We ran PBEsol on NaAgLi<sub>2</sub>H<sub>8</sub>N<sub>4</sub> in C2, no. 5 and found that its unit-cell volume (32 atoms) is 307.4 Å³.